[r2SCAN+rVV10] HgGa4As4Se [R3m], 600 K: median speed of the phonons responsible for heat conduction along the easiest heat-flow direction = 1.6 km/s, median relaxation time τ of the heat carriers in the direction of maximum thermal conductivity = 4.2 ps
[r²SCAN] V6PdSi [Pm-3]: enthalpy of formation = -0.3 eV atom⁻¹
[r2SCAN+U] CuFe2O4 [Imma]: enthalpy of formation = -1.4 eV atom⁻¹; vs experimental value: CuFe2O4 (phase not stated): formation enthalpy = -231.35 kcal/mol, or -1.4332 eV/atom (298 K)
[HSE] Sr2EuCaMg2 [I4/mmm] (remark: not the ground state): electronic density of states near the Fermi level (within about 0.4 eV) = 0.806 states/eV per atom, spin polarisation near the Fermi level = -4.87 %, largest local spin magnetic moment μ_spin = 7.123 Bohr magnetons
[r²SCAN] Pt32O [Pm-3m], spin polarization neglected: enthalpy of formation = 0.1 eV atom⁻¹
[r²SCAN] Pt2SbAs [P3m1]: stiffness coefficient c11 = 164 GPa, stiffness coefficient c12 = 109 GPa, stiffness coefficient c13 = 87.6 GPa, stiffness coefficient c33 = 140 GPa, stiffness coefficient c44 = 25.7 GPa, stiffness coefficient c14 = -13.7 GPa
[r²SCAN] Ag6Zn2In [C2/c]: avg. Bader charge (Ag) = -0.17 e, avg. Bader charge (Zn) = 0.32 e, avg. Bader charge (In) = 0.40 e
[r²SCAN] YIr12B6 [R-3m]: mean Bader basin volume V_Bader of Y = 15.8 Å^3, mean Bader basin volume V_Bader of Ir = 15.8 Å^3, mean Bader basin volume V_Bader of B = 6.5 Å^3
[HSE] AgAuSe [C2/m]: calculated minimum vertical gap between the valence and conduction bands = 0.90 eV, calculated band-gap energy (incl. SOC) = 0.74 eV
[r2SCAN with spin–orbit coupling] dolomite-type CaSn(BO3)2, electrons in the conduction band: thermopower S with 1e+18 carriers/cm³ at 600 K = -548 μV/K, thermopower S with 1e+19 carriers/cm³ at 600 K = -352 μV/K, thermopower S with 1e+20 carriers/cm³ at 600 K = -169 μV/K, thermopower S with 1e+21 carriers/cm³ at 600 K = -58 μV/K
[GGA-PBEsol] Pd5Sn7 [I4mm], -4.5% uniaxial deformation along [100], cell otherwise fixed: lowest Γ-point phonon frequency excluding acoustic modes (imaginary reported as negative) = 57.29 cm-1
[r2SCAN with spin–orbit coupling] C6H6NO6PZn [P21/m]: spin-orbit-induced spin splitting in the valence band = 0.00 meV, α (VB spin splitting) = 0.00 eV Å, conduction-band spin splitting = 0.00 meV, k-linear conduction-band spin-splitting coefficient = 0.00 eV Å
[GGA-PBEsol] InAl2PSb2 [Imm2]: incompressibility = 58 GPa
[r2SCAN+rVV10] K2PmScSe4 [P2/m]: average electron effective mass = 0.71 m0
[r²SCAN] PaTi6Sn4 [R-3m]: partial DOS of Pa 6d states at E_F per eV and Pa atom = 0.33, partial DOS of Pa 5f states at E_F per eV and Pa atom = 0.94, partial DOS of Ti 3d states at E_F per eV and Ti atom = 0.80, partial DOS of Sn 5s states at E_F per eV and Sn atom = 0.008, partial DOS of Sn 5p states at E_F per eV and Sn atom = 0.088
[LDA] Hf2RhAu3 [P4mm], neutral Rh_Au defect (next to 5 Au and 5 Hf), 24-atom supercell, referenced to the pure elements (remark: doubtful): formation energy E_f = -0.4 eV
[r2SCAN+U] RbLiPuCl5 [C2/c]: ΔE_hull = 39 meV per atom, crystal density = 3.35 g/cm³
[r2SCAN with spin–orbit coupling] trigonal Se, holes in the valence band (remark: The undoped crystal's own electrons and holes change the coefficient by 10 μV/K or more up to 10¹⁸ per cm³ at 900 K, and the second set's often at heavier doping and lower temperature too. Those values hang on the gap, and on giving electrons and holes the same relaxation time. r2SCAN usually makes a gap too narrow. HSE06 gives these bands a gap of 1.54 eV): thermopower S with 1e+18 carriers/cm³ at 600 K = 692 μV/K, thermopower S with 1e+19 carriers/cm³ at 600 K = 494 μV/K, thermopower S with 1e+20 carriers/cm³ at 600 K = 295 μV/K, thermopower S with 1e+21 carriers/cm³ at 600 K = 102 μV/K
[r²SCAN] SrZnGaGe2 [I-4m2]: EFG V_zz (Sr) = 0.74 ×10²¹ V/m², EFG asymmetry parameter η at the Sr site = 0.00, Sr quadrupolar coupling constant C_Q (absolute value) = 5.45 MHz, highest Sr NQR frequency = 0.908 MHz, EFG V_zz (Zn) = -1.00 ×10²¹ V/m², EFG asymmetry parameter η at the Zn site = 0.00
[r²SCAN] VO2F [Cc]: high-frequency dielectric constant = 4.88, lattice contribution to the static dielectric constant = 24.0, refractive index (RI) = 2.21, birefringence Δn = 0.533, sub-gap reflectivity R = 0.142, electronic dipole polarizability = 6.56 Å³ per formula unit
[r2SCAN+rVV10] tetragonal PbF4(001)/SiC(100) (F-43m) junction: shortest nearest-neighbour distance across the interface = 1.61 Å
[r2SCAN+rVV10] SrAs [Pbca]: ΔE_hull = 81 meV per atom, energy of cohesion = 3.72 eV atom⁻¹, crystal density = 4.48 g/cm³
[r²SCAN] ZnInGaSeS3 [P1]: mean energy of the filled gallium 4s states measured from the valence band edge = -7.32 eV, Ga 4p orbital occupancy per atom = 1.7, Se 4p orbital occupancy per atom = 4.6, mean energy of the filled selenium 4p states measured from the valence band edge = -1.88 eV, S 3p orbital occupancy per atom = 4.8, mean energy of the filled sulfur 3p states measured from the valence band edge = -2.26 eV
[HSE] Ruddlesden–Popper Sr3Ti2O7 [I4/mmm], substitutional vanadium on the Ti site: (+/0) defect level above the top of the valence band = 1.81 eV, (+/0) defect level below the bottom of the conduction band = 1.65 eV, (0/-) defect level above the top of the valence band = 2.70 eV, (0/-) defect level below the bottom of the conduction band = 0.76 eV
[r2SCAN+rVV10] Y3BBi [Pm-3m]: N(E_F) = 0.53 per eV per atom
[r2SCAN+rVV10 with HSE06 band edges] BaTe3 [P-421m], Sb_Te defect, Wyckoff 2c, x = 0, y = 0.5, z = 0.12 (remark: further charges may be stable): (+/-) defect level above the top of the valence band = 0.55 eV, (+/-) defect level below the bottom of the conduction band = 0.95 eV
[r²SCAN] Ag3CrTi3S8 [R-3m]: partial DOS of Ag 4d states at E_F per eV and Ag atom = 0.011, partial DOS of Cr 3d states at E_F per eV and Cr atom = 0.071, partial DOS of Ti 3d states at E_F per eV and Ti atom = 0.78, partial DOS of S 3p states at E_F per eV and S atom = 0.059
[r²SCAN] Ag4In3Sn2 [C2/m]: modulus of rigidity (G) = 11.5 GPa, Young's modulus = 32.4 GPa, Poisson's ratio = 0.41, crystal density = 8.09 g/cm³, bulk modulus of elasticity = 56.5 GPa, A_U = 1.2
[r²SCAN] Sr2TaN3 [Cmc21]: avg. Bader charge (Sr) = 1.49 e, avg. Bader charge (Ta) = 2.40 e, avg. Bader charge (N) = -1.79 e
[r2SCAN+rVV10] GeSe0.75S1.25 [I-42d], random solid solution: average volume per atom = 25 Å³/atom
[HSE] Mg9Ni6Ga4O21 [Cm]: calculated energy gap = 3.9 eV
[r2SCAN+U] Ba4MnSb3O12 [Im-3m]: single-axis rms displacement u_rms (Ba, 0 K) = 0.036 Å, single-axis rms displacement u_rms (Mn, 0 K) = 0.042 Å, single-axis rms displacement u_rms (Sb, 0 K) = 0.029 Å, single-axis rms displacement u_rms (O, 0 K) = 0.062 Å